First-principles data

Sn₂Ru (I4/mcm, #140) by r2SCAN meta-GGA → rms vibrational amplitude of ruthenium along a single axis at T = 298 K 0.085 Å, rms vibrational amplitude of tin along a single axis at T = 298 K 0.080 Å
Y₅Si₄ (P2₁/c, #14) by r2SCAN meta-GGA → rms vibrational amplitude of yttrium along a single axis at T = 298 K 0.083 Å, rms vibrational amplitude of silicon along a single axis at T = 298 K 0.087 Å
ZnGdAsO (P4/nmm, #129) by r2SCAN meta-GGA → rms vibrational amplitude of gadolinium along a single axis at T = 298 K 0.078 Å, rms vibrational amplitude of zinc along a single axis at T = 298 K 0.106 Å, rms vibrational amplitude of arsenic along a single axis at T = 298 K 0.093 Å, rms vibrational amplitude of oxygen along a single axis at T = 298 K 0.082 Å
cobalt triantimonide (Im3̄, #204) by r2SCAN meta-GGA → rms vibrational amplitude of cobalt along a single axis at T = 298 K 0.064 Å, rms vibrational amplitude of antimony along a single axis at T = 298 K 0.073 Å
KSb₂ (C2/m, #12) by r2SCAN+rVV10 → rms vibrational amplitude of potassium along a single axis at T = 298 K 0.170 Å, rms vibrational amplitude of antimony along a single axis at T = 298 K 0.135 Å
Mn3Ge (Pmmn) by r2SCAN meta-GGA → rms vibrational amplitude of manganese along a single axis at T = 298 K 0.082 Å, rms vibrational amplitude of germanium along a single axis at T = 298 K 0.076 Å
TiHfBa₂N₄ (P4mm, #99) by r2SCAN meta-GGA → rms vibrational amplitude of barium along a single axis at T = 298 K 0.090 Å, rms vibrational amplitude of hafnium along a single axis at T = 298 K 0.060 Å, rms vibrational amplitude of titanium along a single axis at T = 298 K 0.064 Å, rms vibrational amplitude of nitrogen along a single axis at T = 298 K 0.088 Å
Ru₇Mo (P6̄m2, #187) by r2SCAN meta-GGA → rms vibrational amplitude of molybdenum along a single axis at T = 298 K 0.051 Å, rms vibrational amplitude of ruthenium along a single axis at T = 298 K 0.050 Å
FeV₃ (Pm3̄n, #223) by r2SCAN meta-GGA → rms vibrational amplitude of vanadium along a single axis at T = 298 K 0.065 Å, rms vibrational amplitude of iron along a single axis at T = 298 K 0.062 Å
Rh₂Rb₃Br₉ (P6₃/mmc, #194) by r2SCAN+rVV10 → rms vibrational amplitude of rubidium along a single axis at T = 298 K 0.182 Å, rms vibrational amplitude of rhodium along a single axis at T = 298 K 0.125 Å, rms vibrational amplitude of bromine along a single axis at T = 298 K 0.159 Å
AlNiY₃S₇ (P6₃, #173) by r2SCAN meta-GGA → rms vibrational amplitude of yttrium along a single axis at T = 298 K 0.090 Å, rms vibrational amplitude of nickel along a single axis at T = 298 K 0.091 Å, rms vibrational amplitude of aluminum along a single axis at T = 298 K 0.087 Å, rms vibrational amplitude of sulfur along a single axis at T = 298 K 0.088 Å
AuAsO₄ (C2/c, #15) by r2SCAN meta-GGA → rms vibrational amplitude of gold along a single axis at T = 298 K 0.095 Å, rms vibrational amplitude of arsenic along a single axis at T = 298 K 0.093 Å, rms vibrational amplitude of oxygen along a single axis at T = 298 K 0.121 Å
Rb₂O₂H₂SeCl₄ (Cmc2₁, #36) by r2SCAN meta-GGA → rms vibrational amplitude of rubidium along a single axis at T = 298 K 0.182 Å, rms vibrational amplitude of oxygen along a single axis at T = 298 K 0.193 Å, rms vibrational amplitude of hydrogen along a single axis at T = 298 K 0.315 Å, rms vibrational amplitude of selenium along a single axis at T = 298 K 0.140 Å, rms vibrational amplitude of chlorine along a single axis at T = 298 K 0.176 Å
VScO₃ (R3̄, #148) by r2SCAN+U → rms vibrational amplitude of scandium along a single axis at T = 298 K 0.064 Å, rms vibrational amplitude of vanadium along a single axis at T = 298 K 0.060 Å, rms vibrational amplitude of oxygen along a single axis at T = 298 K 0.073 Å
Ag₃Rb₃P₂ (R3̄m, #166) by r2SCAN+rVV10 → rms vibrational amplitude of rubidium along a single axis at T = 298 K 0.165 Å, rms vibrational amplitude of silver along a single axis at T = 298 K 0.136 Å, rms vibrational amplitude of phosphorus along a single axis at T = 298 K 0.132 Å
BiAgBa₃O₆ (R3̄c, #167) by r2SCAN meta-GGA → rms vibrational amplitude of silver along a single axis at T = 298 K 0.162 Å, rms vibrational amplitude of barium along a single axis at T = 298 K 0.090 Å, rms vibrational amplitude of bismuth along a single axis at T = 298 K 0.070 Å, rms vibrational amplitude of oxygen along a single axis at T = 298 K 0.108 Å
Au₂NiF₈ (P2₁/c, #14) by r2SCAN+U → rms vibrational amplitude of nickel along a single axis at T = 298 K 0.099 Å, rms vibrational amplitude of gold along a single axis at T = 298 K 0.099 Å, rms vibrational amplitude of fluorine along a single axis at T = 298 K 0.135 Å
ZnBeSi₂P₄ (I4̄, #82) by r2SCAN meta-GGA → rms vibrational amplitude of beryllium along a single axis at T = 298 K 0.089 Å, rms vibrational amplitude of zinc along a single axis at T = 298 K 0.086 Å, rms vibrational amplitude of silicon along a single axis at T = 298 K 0.073 Å, rms vibrational amplitude of phosphorus along a single axis at T = 298 K 0.073 Å
Cu₃CaBa₄O₉ (Pm3̄n, #223) by r2SCAN meta-GGA → rms vibrational amplitude of barium along a single axis at T = 298 K 0.082 Å, rms vibrational amplitude of calcium along a single axis at T = 298 K 0.068 Å, rms vibrational amplitude of copper along a single axis at T = 298 K 0.073 Å, rms vibrational amplitude of oxygen along a single axis at T = 298 K 0.105 Å
LiYSeS (R3m) by r2SCAN meta-GGA → rms vibrational amplitude of lithium along a single axis at T = 298 K 0.201 Å, rms vibrational amplitude of yttrium along a single axis at T = 298 K 0.092 Å, rms vibrational amplitude of selenium along a single axis at T = 298 K 0.093 Å, rms vibrational amplitude of sulfur along a single axis at T = 298 K 0.095 Å
ZnLiPSe₄ (I4̄, #82) by r2SCAN+rVV10 → rms vibrational amplitude of lithium along a single axis at T = 298 K 0.163 Å, rms vibrational amplitude of zinc along a single axis at T = 298 K 0.131 Å, rms vibrational amplitude of phosphorus along a single axis at T = 298 K 0.108 Å, rms vibrational amplitude of selenium along a single axis at T = 298 K 0.129 Å
InZnPS (R3m, #160) by r2SCAN meta-GGA → rms vibrational amplitude of zinc along a single axis at T = 298 K 0.114 Å, rms vibrational amplitude of indium along a single axis at T = 298 K 0.101 Å, rms vibrational amplitude of phosphorus along a single axis at T = 298 K 0.096 Å, rms vibrational amplitude of sulfur along a single axis at T = 298 K 0.096 Å
high-pressure orthorhombic iron tetraphosphide by r2SCAN meta-GGA → rms vibrational amplitude of iron along a single axis at T = 298 K 0.050 Å, rms vibrational amplitude of phosphorus along a single axis at T = 298 K 0.059 Å
Al₂ZnGeN₄ (I4̄2m, #121) by r2SCAN meta-GGA → rms vibrational amplitude of zinc along a single axis at T = 298 K 0.066 Å, rms vibrational amplitude of aluminum along a single axis at T = 298 K 0.057 Å, rms vibrational amplitude of germanium along a single axis at T = 298 K 0.053 Å, rms vibrational amplitude of nitrogen along a single axis at T = 298 K 0.061 Å